[r²SCAN] Sc3Ti13C8 in P-3m1, no. 164: unit cell volume (24 atoms) = 331.0 Å³, volume per atom = 13.79 Å³
[DFT-LDA] Ga2Al4As3Sb3 in P3m1, no. 156: volume of the unit cell = 303.6 Å³, number of formula units Z = 1
[SOGGA] Zr4PdAu in P4/mmm, no. 123: unit cell volume = 118.9 Å³, number of formula units Z = 1, volume per atom = 19.81 Å³
[PET-OMAD-S+D3(BJ) (machine-learned potential)] HfSSe in P3m1, no. 156: unit-cell volume = 256.3 Å³, number of atoms in the cell = 12, volume per atom = 21.36 Å³
[GGA-PBEsol] WRuCu in I4mm: unit cell volume = 81.43 Å³, number of formula units Z = 2
[r²SCAN] UPdSn in P63mc, no. 186: cell volume = 137.9 Å³, number of atoms in the cell = 6
[LDA+U] CuGa2AsSeS in C2221, no. 20: volume of the conventional unit cell = 484.8 Å³, number of atoms in the cell = 24
[SCAN] Co4N in Pm-3m: unit cell volume (Z = 1) = 50.45 Å³
[GGA-PBEsol] Sc2Au2SnGe in P-4m2: cell volume V = 125.7 Å³, number of atoms in the cell = 6
[r²SCAN] Rb4K2AsP in C2/m, no. 12: volume of the conventional unit cell = 1266 Å³, number of atoms in the cell = 32, volume per atom = 39.55 Å³
[r²SCAN] SrCd3GeS6 in Cc, no. 9: conventional cell volume (Z = 4) = 1131 Å³
[r2SCAN+rVV10] Li2MgBr4 in Fmmm, no. 69: unit cell volume = 2563 Å³, number of atoms in the cell = 112, volume per atom = 22.88 Å³
[r2SCAN+U] strontium hexaferrite (SrFe12O19): unit cell volume = 695.0 Å³, number of atoms in the cell = 64
[GGA-PBE] Tm2Mn12P7 in P-6, no. 174: unit cell volume = 265.7 Å³, number of atoms in the cell = 21, volume per atom = 12.65 Å³
[GGA-PBEsol] MoNi4 in I4/m, no. 87: unit-cell volume (Z = 2) = 112.2 Å³
[r2SCAN+rVV10] CsRbSnClF3 in Pnma, no. 62: unit cell volume (Z = 4) = 707.6 Å³
[RPBE] cubic RbSnI3: volume of the conventional unit cell = 263.9 Å³, number of atoms in the cell = 5
[r²SCAN] BaCaAu2 in P4/mmm, no. 123: volume of the unit cell = 109.3 Å³, number of atoms in the cell = 4, volume per atom = 27.33 Å³
[PET-OMat-S (machine-learned potential)] UGeSe in I4/mmm, no. 139: cell volume = 258.9 Å³, number of formula units Z = 4
[r²SCAN] In4SnPb3 in C222, no. 21: volume of the unit cell = 456.4 Å³, number of atoms in the cell = 16
[r²SCAN] TaNb2Pd in Cmmm, no. 65: conventional cell volume (8 atoms) = 136.8 Å³, volume per atom = 17.10 Å³
[GGA-PBEsol] SiSn in Pmm2: volume of the conventional unit cell = 214.6 Å³, number of formula units Z = 4
[r2SCAN+U] orthorhombic perovskite NaMnF3: unit cell volume (20 atoms) = 252.6 Å³, volume per atom = 12.63 Å³
[r²SCAN] CaCo2SiGe in Fmm2, no. 42: unit-cell volume = 306.6 Å³, number of atoms in the cell = 20
[MACE-MPA-0+D3(BJ) (machine-learned potential)] Ba2SrSi6N2O12 in P3, no. 143: cell volume (23 atoms) = 312.2 Å³, volume per atom = 13.58 Å³
[r²SCAN] Au2Hf2O5 in C2, no. 5: unit-cell volume (144 atoms) = 2012 Å³
[HSE06+D3(BJ)] ScSbSe3 in P21/m, no. 11: unit cell volume (10 atoms) = 247.6 Å³
[r2SCAN+rVV10] PbInF7 in P21/c: unit-cell volume (36 atoms) = 483.8 Å³
[BLYP] Ti2TaMoCu2 in P4mm, no. 99: unit-cell volume (6 atoms) = 95.27 Å³
[r2SCAN+rVV10] WVTe4 in P-6m2, no. 187: unit-cell volume = 155.4 Å³, number of formula units Z = 1
[r2SCANh] B2 YAg: unit cell volume (2 atoms) = 47.80 Å³
[r2SCAN+rVV10] Cu2Se3 in Cmcm: unit cell volume (Z = 4) = 425.6 Å³